DFT results

At the r2SCAN+D4 level, SbOF in P2$_1$2$_1$2$_1$, orthorhombic shows a total spin moment of 0.00 μB per formula unit.
According to r2SCAN+rVV10, CaMg$_4$Se$_4$S in I4/m, tetragonal has a total spin moment of 0.00 μB per formula unit.
According to DFT-r2SCAN, Y$_2$Ir$_6$Si in Fm$\bar{3}$m, cubic has a total spin moment of 0.00 μB per formula unit.
According to PBEsol+SOC, Fe$_2$Ni$_3$Cu in P4/mmm, tetragonal (remark: another spin order may be lower) has a total spin moment of 6.59 μB per formula unit.
At the r2SCAN+U level, RaBaFeWO$_6$ in I$\bar{4}$m2, tetragonal shows a total spin moment of 0.00 μB per formula unit.
According to r2SCAN+D3(BJ), VSn3S8 in P3m1 (remark: another spin order may be lower) has a total spin moment of 1.00 μB per formula unit.
At the r2SCAN+rVV10 level, Sr$_3$Zn$_4$Ge$_4$ in Immm, orthorhombic shows a total spin moment of 0.00 μB per formula unit.
According to DFT-r2SCAN, Zr$_4$Sb$_2$O$_{11}$ in C2/c, monoclinic has a total spin moment of 0.00 μB per formula unit.
At the DFT-HSE06 level, TaCo$_2$Ni in P4/mmm, tetragonal shows a total spin moment of 0.91 μB per formula unit.
At the DFT-r2SCAN level, FeSrBa2Se6 in I4/m (remark: another spin order may be lower) shows a total spin moment of 4.0 μB per formula unit.
At the DFT-HSE06 level, BaAl4O7 in C2/c shows a total spin moment of 0.00 μB per formula unit.
At the r2SCAN+U+rVV10 level, NaNi3O6 in I41/amd shows a total spin moment of 0.00 μB per formula unit.